First-principles data

r2SCAN+U run on triclinic Sr6MnIn(BO3)6 (space group P-1, No. 2) finished: average atomic basin volume of strontium from Bader analysis = 16.2 Å³, average atomic basin volume of manganese from Bader analysis = 7.8 Å³, average atomic basin volume of indium from Bader analysis = 11.5 Å³, average atomic basin volume of boron from Bader analysis = 1.5 Å³, average atomic basin volume of oxygen from Bader analysis = 14.5 Å³
DFT (r2SCAN) run on tetragonal MgPd6In (space group I4mm, No. 107) finished: average atomic basin volume of magnesium from Bader analysis = 5.4 Å³, average atomic basin volume of palladium from Bader analysis = 17.5 Å³, average atomic basin volume of indium from Bader analysis = 14.5 Å³
DFT (r2SCAN) run on Zr3Ru2Au (space group P4/mmm) finished: average atomic basin volume of zirconium from Bader analysis = 13.6 Å³, average atomic basin volume of ruthenium from Bader analysis = 22.0 Å³, average atomic basin volume of gold from Bader analysis = 24.5 Å³
r2SCAN+U run on monoclinic CuZn2SeO6 (space group C2/c, No. 15) finished: average atomic basin volume of copper from Bader analysis = 9.0 Å³, average atomic basin volume of zinc from Bader analysis = 10.2 Å³, average atomic basin volume of selenium from Bader analysis = 6.3 Å³, average atomic basin volume of oxygen from Bader analysis = 11.7 Å³
DFT (r2SCAN) run on cubic LaScIr4 (space group F-43m, No. 216) finished: average atomic basin volume of lanthanum from Bader analysis = 18.4 Å³, average atomic basin volume of scandium from Bader analysis = 11.1 Å³, average atomic basin volume of iridium from Bader analysis = 19.5 Å³
DFT (r2SCAN) run on Zr5Ru4Rh (space group P4/mmm) finished: average atomic basin volume of zirconium from Bader analysis = 13.1 Å³, average atomic basin volume of ruthenium from Bader analysis = 21.6 Å³, average atomic basin volume of rhodium from Bader analysis = 21.4 Å³
DFT (r2SCAN) run on Ti2FeRu (space group Fm-3m) finished: average atomic basin volume of titanium from Bader analysis = 9.3 Å³, average atomic basin volume of iron from Bader analysis = 15.4 Å³, average atomic basin volume of ruthenium from Bader analysis = 20.5 Å³
DFT (r2SCAN) run on cubic TaVRuAl (space group F-43m, No. 216) finished: average atomic basin volume of tantalum from Bader analysis = 15.3 Å³, average atomic basin volume of vanadium from Bader analysis = 12.1 Å³, average atomic basin volume of ruthenium from Bader analysis = 23.9 Å³, average atomic basin volume of aluminum from Bader analysis = 8.8 Å³
DFT (r2SCAN) run on monoclinic K2YbHgF6 (space group C2, No. 5) finished: average atomic basin volume of potassium from Bader analysis = 20.6 Å³, average atomic basin volume of ytterbium from Bader analysis = 12.5 Å³, average atomic basin volume of mercury from Bader analysis = 26.1 Å³, average atomic basin volume of fluorine from Bader analysis = 17.0 Å³
r2SCAN+rVV10 run on orthorhombic HgIn4Se3 (space group Pmn21, No. 31) finished: average atomic basin volume of mercury from Bader analysis = 36.6 Å³, average atomic basin volume of indium from Bader analysis = 27.1 Å³, average atomic basin volume of selenium from Bader analysis = 37.6 Å³
DFT (r2SCAN) run on tetragonal LaYFe2Si2 (space group P4mm, No. 99) finished: average atomic basin volume of lanthanum from Bader analysis = 24.5 Å³, average atomic basin volume of yttrium from Bader analysis = 18.0 Å³, average atomic basin volume of iron from Bader analysis = 13.7 Å³, average atomic basin volume of silicon from Bader analysis = 23.7 Å³
DFT (r2SCAN) run on orthorhombic PbHo2S4 (space group Pnma, No. 62) finished: average atomic basin volume of lead from Bader analysis = 24.2 Å³, average atomic basin volume of holmium from Bader analysis = 15.3 Å³, average atomic basin volume of sulfur from Bader analysis = 29.0 Å³
DFT (r2SCAN) run on Sc4IrZn2Al (space group R-3m) finished: average atomic basin volume of scandium from Bader analysis = 11.5 Å³, average atomic basin volume of iridium from Bader analysis = 31.0 Å³, average atomic basin volume of zinc from Bader analysis = 21.4 Å³, average atomic basin volume of aluminum from Bader analysis = 25.3 Å³
DFT (r2SCAN) run on monoclinic KHgF2 (space group Pm, No. 6) finished: average atomic basin volume of potassium from Bader analysis = 19.5 Å³, average atomic basin volume of mercury from Bader analysis = 28.2 Å³, average atomic basin volume of fluorine from Bader analysis = 17.2 Å³
DFT (r2SCAN) run on orthorhombic MgZrPt (space group Pnma, No. 62) finished: average atomic basin volume of magnesium from Bader analysis = 5.9 Å³, average atomic basin volume of zirconium from Bader analysis = 15.8 Å³, average atomic basin volume of platinum from Bader analysis = 35.6 Å³
DFT (r2SCAN) run on orthorhombic La6ZnGe2 (space group Immm, No. 71) finished: average atomic basin volume of lanthanum from Bader analysis = 30.7 Å³, average atomic basin volume of zinc from Bader analysis = 35.1 Å³, average atomic basin volume of germanium from Bader analysis = 30.5 Å³
DFT (r2SCAN) run on orthorhombic Ca5NbN4F2 (space group Amm2, No. 38) finished: average atomic basin volume of calcium from Bader analysis = 13.7 Å³, average atomic basin volume of niobium from Bader analysis = 12.2 Å³, average atomic basin volume of nitrogen from Bader analysis = 19.2 Å³, average atomic basin volume of fluorine from Bader analysis = 14.9 Å³
DFT (r2SCAN) run on MgCo3In2 (space group P4/mmm) finished: average atomic basin volume of magnesium from Bader analysis = 5.5 Å³, average atomic basin volume of cobalt from Bader analysis = 17.1 Å³, average atomic basin volume of indium from Bader analysis = 17.3 Å³
DFT (r2SCAN) run on trigonal Zr2Rh3In (space group P-3m1, No. 164) finished: average atomic basin volume of zirconium from Bader analysis = 13.0 Å³, average atomic basin volume of rhodium from Bader analysis = 20.3 Å³, average atomic basin volume of indium from Bader analysis = 16.8 Å³
DFT (r2SCAN) run on orthorhombic Y2CuAl (space group Amm2, No. 38) finished: average atomic basin volume of yttrium from Bader analysis = 18.7 Å³, average atomic basin volume of copper from Bader analysis = 28.1 Å³, average atomic basin volume of aluminum from Bader analysis = 27.9 Å³
DFT (r2SCAN) run on tetragonal Mg5Ir2AgIn2 (space group P4/mbm, No. 127) finished: average atomic basin volume of magnesium from Bader analysis = 6.8 Å³, average atomic basin volume of iridium from Bader analysis = 34.1 Å³, average atomic basin volume of silver from Bader analysis = 34.7 Å³, average atomic basin volume of indium from Bader analysis = 26.1 Å³
DFT (r2SCAN) run on orthorhombic Sc3Cu4Sn2Si2 (space group Immm, No. 71) finished: average atomic basin volume of scandium from Bader analysis = 11.6 Å³, average atomic basin volume of copper from Bader analysis = 14.4 Å³, average atomic basin volume of tin from Bader analysis = 27.8 Å³, average atomic basin volume of silicon from Bader analysis = 18.4 Å³
DFT (r2SCAN) run on orthorhombic ScRu3B4 (space group Cmcm, No. 63) finished: average atomic basin volume of scandium from Bader analysis = 9.6 Å³, average atomic basin volume of ruthenium from Bader analysis = 14.4 Å³, average atomic basin volume of boron from Bader analysis = 7.8 Å³
DFT (r2SCAN) run on YNiAl3 (space group Pnma) finished: average atomic basin volume of yttrium from Bader analysis = 16.7 Å³, average atomic basin volume of nickel from Bader analysis = 28.2 Å³, average atomic basin volume of aluminum from Bader analysis = 13.9 Å³
DFT (r2SCAN) run on tetragonal Ba2Mg4AuGe3 (space group P-4m2, No. 115) finished: average atomic basin volume of barium from Bader analysis = 28.2 Å³, average atomic basin volume of magnesium from Bader analysis = 7.5 Å³, average atomic basin volume of gold from Bader analysis = 34.3 Å³, average atomic basin volume of germanium from Bader analysis = 42.9 Å³
DFT (r2SCAN) run on cubic RuZn7 (space group Fm-3m, No. 225) finished: average atomic basin volume of ruthenium from Bader analysis = 17.8 Å³, average atomic basin volume of zinc from Bader analysis = 13.2 Å³
DFT (r2SCAN) run on orthorhombic Sr4Au3Zn (space group Pmm2, No. 25) finished: average atomic basin volume of strontium from Bader analysis = 22.1 Å³, average atomic basin volume of gold from Bader analysis = 39.1 Å³, average atomic basin volume of zinc from Bader analysis = 33.4 Å³
DFT (r2SCAN) run on tetragonal KNaAgPS4 (space group I-4, No. 82) finished: average atomic basin volume of potassium from Bader analysis = 21.1 Å³, average atomic basin volume of sodium from Bader analysis = 10.4 Å³, average atomic basin volume of silver from Bader analysis = 23.2 Å³, average atomic basin volume of phosphorus from Bader analysis = 10.5 Å³, average atomic basin volume of sulfur from Bader analysis = 31.1 Å³
DFT (r2SCAN) run on eulytite (Bi4Si3O12) finished: average atomic basin volume of bismuth from Bader analysis = 19.5 Å³, average atomic basin volume of silicon from Bader analysis = 2.8 Å³, average atomic basin volume of oxygen from Bader analysis = 15.6 Å³
r2SCAN+rVV10 run on monoclinic V2MoSe6 (space group C2/m, No. 12) finished: average atomic basin volume of vanadium from Bader analysis = 9.4 Å³, average atomic basin volume of molybdenum from Bader analysis = 14.0 Å³, average atomic basin volume of selenium from Bader analysis = 25.4 Å³
r2SCAN+U run on triclinic BaCu(SeO4)2 (space group P-1, No. 2) finished: average atomic basin volume of barium from Bader analysis = 24.3 Å³, average atomic basin volume of copper from Bader analysis = 9.1 Å³, average atomic basin volume of selenium from Bader analysis = 8.2 Å³, average atomic basin volume of oxygen from Bader analysis = 14.5 Å³
DFT (r2SCAN) run on monoclinic Ba3La2UN6 (space group C2/m, No. 12) finished: average atomic basin volume of barium from Bader analysis = 24.9 Å³, average atomic basin volume of lanthanum from Bader analysis = 20.2 Å³, average atomic basin volume of uranium from Bader analysis = 15.7 Å³, average atomic basin volume of nitrogen from Bader analysis = 16.7 Å³